Simulation summary

Lu₃ScIn₂F₁₄ [#44] / r2SCAN / volume of the unit cell (40 atoms) 636.1 Å³ / volume per atom 15.90 Å³